tetragonal AuCoLa$_{2}$N (space group No. 123) | r²SCAN | Co–N nearest-neighbor distance 1.84 Å | La–N nearest-neighbor distance 2.64 Å | La–Au nearest-neighbor distance 3.22 Å
La3Ga4Al4 (space group Immm) | r²SCAN | Ga–Al nearest-neighbor distance 2.49 Å | shortest Ga–Ga distance 2.49 Å | La–Al nearest-neighbor distance 3.30 Å | La–Ga nearest-neighbor distance 3.31 Å
BaBiCr2O8 (space group C2/m) | r²SCAN+U | Cr–O nearest-neighbor distance 1.62 Å | Bi–O nearest-neighbor distance 2.30 Å | Ba–O nearest-neighbor distance 2.79 Å
In5Ga2Bi2 (space group Cmce) | r²SCAN+rVV10 | shortest Ga–Ga distance 2.62 Å | In–Ga nearest-neighbor distance 2.95 Å | In–Bi nearest-neighbor distance 3.16 Å
orthorhombic CdHg$_{2}$TeSe$_{2}$ (space group No. 36) | r²SCAN+rVV10 | Cd–Se nearest-neighbor distance 2.64 Å | Hg–Se nearest-neighbor distance 2.67 Å | Hg–Te nearest-neighbor distance 2.81 Å
orthorhombic RhCaGe$_{2}$ (space group No. 63) | r²SCAN | Rh–Ge nearest-neighbor distance 2.54 Å | Ca–Rh nearest-neighbor distance 2.95 Å
tetragonal AmCu$_{2}$La$_{3}$O$_{8}$ (space group No. 99) | r²SCAN+U | Cu–O nearest-neighbor distance 1.99 Å | Am–O nearest-neighbor distance 2.33 Å | La–O nearest-neighbor distance 2.36 Å
cubic double perovskite MgSr$_{2}$TeO$_{6}$ | r²SCAN | Te–O nearest-neighbor distance 1.91 Å | Mg–O nearest-neighbor distance 2.05 Å | Sr–O nearest-neighbor distance 2.80 Å
triclinic C$_{4}$H$_{7}$CdN$_{3}$O$_{6}$S (space group No. 2) | r²SCAN+rVV10 | Cd–O nearest-neighbor distance 2.31 Å
Ag2Mg3F8 (space group C2/m) | r²SCAN | Mg–F nearest-neighbor distance 1.96 Å | Ag–F nearest-neighbor distance 2.36 Å
monoclinic Fe$_{2}$Zr$_{2}$Sc$_{3}$ (space group No. 12) | r²SCAN | Zr–Fe nearest-neighbor distance 2.58 Å | Sc–Fe nearest-neighbor distance 2.66 Å
monoclinic Sn$_{6}$PoSe$_{5}$ (space group No. 12) | r²SCAN+rVV10 | Sn–Se nearest-neighbor distance 2.91 Å | Sn–Po nearest-neighbor distance 3.15 Å